Electron carriers in Al1 F3 in #127 was studied in r2SCAN+SOC, where its thermoelectric power (TEP) at 300 K with doping of 1e+18 per cubic centimetre equals -423 uV/K, its thermoelectric power (TEP) at 300 K with doping of 1e+19 per cubic centimetre equals -229 uV/K and its thermoelectric power (TEP) at 300 K with doping of 1e+20 per cubic centimetre equals -73 uV/K.

Within r2SCAN+U, Ca3 O12 Ti4 U1 in #6 is found to have an enthalpy of formation of -3.4 eV per atom.

La2RuAg in P4/mmm was studied in DFT-r2SCAN, where its mean interband ε″ (800–2500 nm) equals 30.

Ir1 Ni2 Pt2 Rh4 in #12 was studied in DFT-r2SCAN, where its size of the spin moment per nickel atom with spin-orbit interaction included equals 0.93 μ_B, its size of the spin moment per rhodium atom with spin-orbit interaction included equals 0.53 μ_B, its size of the spin moment per iridium atom with spin-orbit interaction included equals 0.28 μ_B, its size of the spin moment per platinum atom with spin-orbit interaction included equals 0.19 μ_B and its net μ_spin (SOC) equals 4.40 μB per formula unit.

Within r2SCAN+U, Ga3 Mn1 O6 in #2 is found to have a calculated density of 5.56 g/cc and an energy relative to the most stable decomposition products of 19 meV/atom.

a MoSi2 contact on Si(110), with Zr segregation was studied in DFT-r2SCAN, where its specific interfacial energy equals 1.12 J/m2.

TaNiB in Pnma was studied in DFT-r2SCAN, where its mean Ta Bader volume equals 12.1 Å3, its mean Ni Bader volume equals 10.7 Å3 and its mean B Bader volume equals 9.8 Å3.

Ag1 Al2 Y3 in #123 was studied in DFT-r2SCAN, where its imaginary part of the dielectric constant due to interband transitions at 3 eV equals 14 and its imaginary part of the dielectric constant due to interband transitions at 5 eV equals 4.7.

amorphous MgAl2O4 was studied in r2SCAN+rVV10 (remark: a learned potential made the glass; this method failed its lab check; its conductivities tend to be low), where its vibrational thermal conductivity at 100 K in the Allen–Feldman model equals 0.601 W/mK, its vibrational thermal conductivity at 150 K in the Allen–Feldman model equals 0.938 W/mK, its vibrational thermal conductivity at 200 K in the Allen–Feldman model equals 1.19 W/mK, its vibrational thermal conductivity at 250 K in the Allen–Feldman model equals 1.37 W/mK, its vibrational thermal conductivity at 400 K in the Allen–Feldman model equals 1.66 W/mK and its vibrational thermal conductivity at 500 K in the Allen–Feldman model equals 1.75 W/mK.

Hf9 N24 Ta7 in #5 was studied in DFT-r2SCAN, where its calculated density equals 10.91 g/cc, its cohesive energy (E_coh) equals 7.27 eV per atom and its Fermi-level density of states equals 0.23 per eV per atom.

O12 Sn3 Sr4 V1 in #69 was studied in r2SCAN+U shifted to the HSE06 gap, where its index of refraction along a at a wavelength of 589 nm equals 1.97, its nb(589 nm) equals 2.00 and its refractive index along the c axis at 589 nm equals 1.99.

Within r2SCAN+rVV10, CaGa2As2 in R-3m is found to have a shear modulus G of 45 GPa and a Young modulus of 109 GPa.

A freestanding sheet of Mg1 P1 Se3 in #148 (1 monolayer) was studied in r2SCAN+rVV10, where its surface electron affinity equals 3.7 eV.

Sc2Ti3Ir in R-3m was studied in DFT-PBEsol, where its enthalpy of formation equals -0.3 eV per atom.

a Zn contact on GaN(000-1) was studied in r2SCAN with HSE06 band edges (remark: this method failed its lab check), where its Schottky barrier height for electrons equals 1.24 eV and its Schottky barrier height for holes equals 1.91 eV.

Within r2SCAN+rVV10, Cl4 Sr1 Zn1 in #88 is found to have a root-mean-square displacement of strontium along the c axis at 298 K of 0.115 Å, a Sr RMS displacement ⊥ c at 298 K of 0.121 Å, a root-mean-square displacement of zinc along the c axis at 298 K of 0.132 Å, a Zn RMS displacement ⊥ c at 298 K of 0.113 Å, a root-mean-square displacement of chlorine along the c axis at 298 K of 0.137 Å and a Cl RMS displacement ⊥ c at 298 K of 0.139 Å.

Within DFT-r2SCAN, As1 Sc6 Se2 Te3 in #12 is found to have an absorption cross section per particle volume (C_abs/V) for a small sphere immersed in water, 400 to 700 nm of 17 μm²/μm³ and an absorption cross section per particle volume (C_abs/V) for a small sphere immersed in water, 700 to 1350 nm of 13 μm²/μm³.

Pb7SnSe8 in Fm-3m was studied in GW (G0W0@r2SCAN), where its computed bandgap equals 0.2 eV.

Cu1 Si2 Sr1 in #11 was studied in DFT-r2SCAN (remark: metallic, and in good metals electrons carry most of the heat), where its B/G equals 1.46, its longitudinal wave velocity equals 5.68 km/s, its shear-wave speed cs equals 3.40 km/s, its average acoustic velocity equals 3.76 km/s, its Debye temperature θD equals 418 K and its minimum lattice contribution to the thermal conductivity equals 0.97 W/mK.

Electrons in Ba2PdO3 in Immm was studied in r2SCAN+SOC (remark: The undoped crystal's own electrons and holes change the coefficient by 10 μV/K or more up to 10¹⁸ per cm³ at 300 K, up to 10¹⁹ at 600 K and up to 10²⁰ at 900 K, and the second set's often at heavier doping and lower temperature too. Those values hang on the gap, and on giving electrons and holes the same relaxation time. r2SCAN usually makes a gap too narrow. HSE06 gives these bands a gap of 1.70 eV), where its max. power factor/τ (T = 300 K) equals 15 ×10¹⁰ W/(m K² s), its max. power factor/τ (T = 600 K) equals 43 ×10¹⁰ W/(m K² s) and its max. power factor/τ (T = 900 K) equals 66 ×10¹⁰ W/(m K² s).

Ge1 Hf2 O6 in #88 was studied in DFT-r2SCAN, where its EST (electron) equals 0.89 eV, its self-trapped electron level depth equals 2.52 eV and its self-trapping energy of a metal- or metalloid-centered electron polaron equals 0.89 eV.

Ga16 O24 S1 Se3 W2 in #6 was studied in HSE06 with spin-orbit coupling, where its bandgap calculated using HSE06 with SOC equals 1.75 eV, its VB-edge spin splitting Δv from HSE06 equals 517 meV, its conduction-band-edge spin splitting calculated with HSE06 equals 197 meV, its ΔE_valley (VBM, HSE06) equals 517 meV and its HSE06 lowest direct band gap minus fundamental band gap, both including spin–orbit coupling equals 0.02 eV.

Sr3Pd7Ag2 in R-3m was studied in DFT-r2SCAN, where its perceptual lightness L* equals 80, its redness (a*) equals -1, its b* coordinate in CIELAB colour space equals 7 and its C* (CIELAB color) equals 7.

Ac2 Al1 O6 Rh1 in #225 was studied in DFT-r2SCAN, where its energy above the convex hull equals 8 meV/atom, its cohesive energy (E_coh) equals 6.28 eV per atom, its calculated density equals 9.31 g/cc and its SOC-corrected formation energy equals -2.964 eV per atom.

ordered Ba0.5Ca1.5NF in #13 was studied in DFT-HSE06, where its computed minimum direct band gap equals 3.04 eV, its computed band-gap energy (incl. SOC) equals 2.89 eV, its calculated density equals 3.88 g/cc and its energy relative to the most stable decomposition products equals 37 meV/atom.

Hf(0001) deposited on trigonal SiO2(10-10) was studied in r2SCAN+rVV10, where its shortest interatomic distance across the interface equals 2.17 Å.

Within DFT-r2SCAN, Mg13 Mn1 in #12 is found to have a shear modulus G of 20.1 GPa, a Young modulus of 51.5 GPa, a Poisson coefficient of 0.28, a calculated density of 1.98 g/cc, a bulk modulus B of 39.5 GPa and a universal anisotropy index A^U of 0.26.

Al4 Zn1 Zr5 in #123 was studied in DFT-r2SCAN, where its imaginary part of the dielectric constant due to interband transitions at 3 eV equals 15 and its imaginary part of the dielectric constant due to interband transitions at 5 eV equals 9.3.

Within DFT-r2SCAN, umangite (Cu3Se2) is found to have a calculated density of 6.68 g/cc, an energy relative to the most stable decomposition products of -29 meV/atom, a cohesive energy (E_coh) of 3.54 eV per atom and a Fermi-level density of states of 0.77 per eV per atom. In the lab, it shows a density of 6.59 g/cm³ (umangite, calculated from unit cell, X-ray cell).

Within DFT-r2SCAN, ordered Mg0.75Cd0.25S0.25Se0.25Te0.5 in #8 (under 2 GPa) is found to have a static dielectric constant ε0 of 8.

The Li_Ge defect in α-PbO2-type GeO2 (1 of 8 replaced) was studied in DFT-r2SCAN, where its unit-cell parameter a equals 4.288 Å, its lattice constant b equals 5.430 Å, its c equals 4.798 Å, its average distance from the impurity site to the 6 nearest atoms equals 1.997 Å and its per-atom volume change ΔV/V0 equals 2.025 %.

Nb(110)/baddeleyite-structured ZrO2(001) was studied in r2SCAN+rVV10 with HSE06 band edges, where its Schottky barrier height for electrons equals 1.03 eV.